{"formula": "Sc4Mg3Fe", "sg": "P4/mmm", "xc": "r²SCAN", "mean spins within spheres (Fe) [μB]": 2.28}